{"formula": "Sc₈Te", "sg": "P-62m", "xc": "DFT-r2SCAN", "CIE L*": 79, "color coordinate a*": -3, "CIELAB yellow-blue coordinate b*": 5, "chroma in the CIE L*a*b* colour space": 6}
{"formula": "La2CoGe", "sg": "P21/m", "xc": "DFT-r2SCAN", "CIE L*": 74, "color coordinate a*": 2, "CIELAB yellow-blue coordinate b*": -1, "chroma in the CIE L*a*b* colour space": 2}
{"formula": "TiNi₄Zn", "sg": "F-43m", "xc": "DFT-r2SCAN", "CIE L*": 82, "color coordinate a*": -3, "CIELAB yellow-blue coordinate b*": -1, "chroma in the CIE L*a*b* colour space": 3}
{"formula": "Ni4Cu5", "sg": "I4/mmm", "xc": "DFT-r2SCAN", "CIE L*": 82, "color coordinate a*": 2, "CIELAB yellow-blue coordinate b*": 2, "chroma in the CIE L*a*b* colour space": 3}
{"formula": "La₃IrBiO", "sg": "P2₁/m", "xc": "r2SCAN+rVV10", "CIE L*": 73, "color coordinate a*": -5, "CIELAB yellow-blue coordinate b*": 3, "chroma in the CIE L*a*b* colour space": 5}
{"formula": "Mg₃Pt₃Al", "sg": "Cmmm", "xc": "DFT-r2SCAN", "CIE L*": 82, "color coordinate a*": 4, "CIELAB yellow-blue coordinate b*": 7, "chroma in the CIE L*a*b* colour space": 8}
{"formula": "TbCuGe", "sg": "P6₃mc", "xc": "DFT-r2SCAN", "CIE L*": 78, "color coordinate a*": 4, "CIELAB yellow-blue coordinate b*": 16, "chroma in the CIE L*a*b* colour space": 17}
{"formula": "SrCu3Sn2", "sg": "C2/m", "xc": "DFT-r2SCAN", "CIE L*": 74, "color coordinate a*": 0.00, "CIELAB yellow-blue coordinate b*": 0.00, "chroma in the CIE L*a*b* colour space": 0.00}
{"formula": "V2Os3Si2", "sg": "R3m", "xc": "DFT-r2SCAN", "CIE L*": 80, "color coordinate a*": -2, "CIELAB yellow-blue coordinate b*": -1, "chroma in the CIE L*a*b* colour space": 2}
{"formula": "La₂IrAuC", "sg": "P4/mmm", "xc": "DFT-r2SCAN", "CIE L*": 74, "color coordinate a*": 2, "CIELAB yellow-blue coordinate b*": 2, "chroma in the CIE L*a*b* colour space": 3}
{"formula": "CaPtGe", "sg": "Pnma", "xc": "DFT-r2SCAN", "CIE L*": 76, "color coordinate a*": 1, "CIELAB yellow-blue coordinate b*": 19, "chroma in the CIE L*a*b* colour space": 19}
{"formula": "monoclinic Ta₆S", "xc": "DFT-r2SCAN", "CIE L*": 79, "color coordinate a*": 0.00, "CIELAB yellow-blue coordinate b*": 2, "chroma in the CIE L*a*b* colour space": 2}
{"formula": "Zr6C5O", "sg": "C2/m", "xc": "DFT-r2SCAN", "CIE L*": 63, "color coordinate a*": -2, "CIELAB yellow-blue coordinate b*": -3, "chroma in the CIE L*a*b* colour space": 4}
{"formula": "CaNi₄Ga₈", "sg": "I4/mmm", "xc": "DFT-r2SCAN", "CIE L*": 76, "color coordinate a*": 2, "CIELAB yellow-blue coordinate b*": -2, "chroma in the CIE L*a*b* colour space": 3}
{"formula": "La₄P₂TeSe", "sg": "P2/m", "xc": "r2SCAN+rVV10", "CIE L*": 56, "color coordinate a*": -9, "CIELAB yellow-blue coordinate b*": -6, "chroma in the CIE L*a*b* colour space": 11}
{"formula": "WNi₄Pt", "sg": "F-43m", "xc": "DFT-r2SCAN", "CIE L*": 86, "color coordinate a*": -4, "CIELAB yellow-blue coordinate b*": 6, "chroma in the CIE L*a*b* colour space": 7}
{"formula": "MgZr₆In", "sg": "P4/mmm", "xc": "DFT-r2SCAN", "CIE L*": 79, "color coordinate a*": 2, "CIELAB yellow-blue coordinate b*": 4, "chroma in the CIE L*a*b* colour space": 4}
{"formula": "SrCaSn₂As₂", "sg": "P4mm", "xc": "r2SCAN+rVV10", "CIE L*": 72, "color coordinate a*": 0.00, "CIELAB yellow-blue coordinate b*": 10, "chroma in the CIE L*a*b* colour space": 10}
{"formula": "D019 WCo₃", "sg": "P6₃/mmc", "xc": "DFT-r2SCAN", "CIE L*": 84, "color coordinate a*": 0.00, "CIELAB yellow-blue coordinate b*": -2, "chroma in the CIE L*a*b* colour space": 2}
{"formula": "FeNi₄Pt₄", "sg": "I4/mmm", "xc": "DFT-r2SCAN", "CIE L*": 87, "color coordinate a*": 0.00, "CIELAB yellow-blue coordinate b*": 3, "chroma in the CIE L*a*b* colour space": 3}
{"formula": "Hf₂Ru₃Sn", "sg": "P4/mmm", "xc": "DFT-r2SCAN", "CIE L*": 74, "color coordinate a*": 1, "CIELAB yellow-blue coordinate b*": -3, "chroma in the CIE L*a*b* colour space": 3}
{"formula": "Mg₈AgIn₂", "sg": "P4/mmm", "xc": "DFT-r2SCAN", "CIE L*": 93, "color coordinate a*": 0.00, "CIELAB yellow-blue coordinate b*": -1, "chroma in the CIE L*a*b* colour space": 1}
{"formula": "Y3Rh4Ga2", "sg": "C2/m", "xc": "DFT-r2SCAN", "CIE L*": 78, "color coordinate a*": 0.00, "CIELAB yellow-blue coordinate b*": 2, "chroma in the CIE L*a*b* colour space": 2}
{"formula": "Y₂NiIrB₂N₂", "sg": "P-4m2", "xc": "DFT-r2SCAN", "CIE L*": 67, "color coordinate a*": 6, "CIELAB yellow-blue coordinate b*": 5, "chroma in the CIE L*a*b* colour space": 8}
{"formula": "Ti₂ZnC MAX phase", "xc": "DFT-r2SCAN", "CIE L*": 69, "color coordinate a*": 10, "CIELAB yellow-blue coordinate b*": -10, "chroma in the CIE L*a*b* colour space": 14}
{"formula": "LaPdCu2Ga2", "sg": "Cmmm", "xc": "DFT-r2SCAN", "CIE L*": 77, "color coordinate a*": 2, "CIELAB yellow-blue coordinate b*": 7, "chroma in the CIE L*a*b* colour space": 8}
{"formula": "Sc₂NS", "sg": "P6₃/mmc", "xc": "DFT-r2SCAN", "CIE L*": 63, "color coordinate a*": -4, "CIELAB yellow-blue coordinate b*": 7, "chroma in the CIE L*a*b* colour space": 9}
{"formula": "Sc₄AgS₂", "sg": "Cmcm", "xc": "DFT-r2SCAN", "CIE L*": 71, "color coordinate a*": 3, "CIELAB yellow-blue coordinate b*": 7, "chroma in the CIE L*a*b* colour space": 8}
{"formula": "LaMg2GaN", "sg": "Cmcm", "xc": "DFT-r2SCAN", "CIE L*": 74, "color coordinate a*": 3, "CIELAB yellow-blue coordinate b*": 1, "chroma in the CIE L*a*b* colour space": 3}
{"formula": "Sr₂Zn₄InAl₃", "sg": "P-4m2", "xc": "DFT-r2SCAN", "CIE L*": 80, "color coordinate a*": -2, "CIELAB yellow-blue coordinate b*": 3, "chroma in the CIE L*a*b* colour space": 4}
{"formula": "Rh6IrCu", "sg": "P4/mmm", "xc": "DFT-r2SCAN", "CIE L*": 91, "color coordinate a*": 0.00, "CIELAB yellow-blue coordinate b*": 3, "chroma in the CIE L*a*b* colour space": 3}
{"formula": "KIn₄", "sg": "I4/mmm", "xc": "DFT-r2SCAN", "CIE L*": 83, "color coordinate a*": -3, "CIELAB yellow-blue coordinate b*": 6, "chroma in the CIE L*a*b* colour space": 7}